First-principles data

Q: What does a photovoltaic cell's simulation (drift-diffusion, with HSE06's gap and AMSET on r2SCAN's bands) give for MgZn$_2$Se$_3$ in #36?
A: The monochromatic cell efficiency η at 450 nm is 0.00 %.